Calculated properties

compound  symmetry  theory  result
ZrHfCu  P4/nmm  DFT-r2SCAN  cell volume (6 atoms) 113.2 Å³
CrB-type PrNi  -  BEEF-vdW  conventional cell volume (8 atoms) 183.4 Å³
SrPdO(AsO₄)  #15  DFT-r2SCAN  unit-cell volume (Z = 4) 452.2 Å³; volume per atom 14.13 Å³
SrAg₄Sb₄  #87  HSEsol  volume of the conventional unit cell 501.9 Å³; number of atoms in the cell 18
CdBiSb  #12  r²SCAN+rVV10  unit cell volume 360.4 Å³; number of atoms in the cell 12
TaOsP  Pnma  DFT-r2SCAN  conventional cell volume (Z = 4) 170.7 Å³
CaBe2Ge2-type PrNi₂As₂  -  DFT-r2SCAN  unit cell volume 167.2 Å³; number of formula units Z 2
HfZrV₂Si₄  #25  DFT-PBEsol  unit-cell volume 122.6 Å³; number of formula units Z 1